Simulation summary

## LuHfHO₃ (space group Pc)
r2SCAN results
volume of the conventional unit cell (12 atoms): 144.2 Å³
volume per atom: 12.02 Å³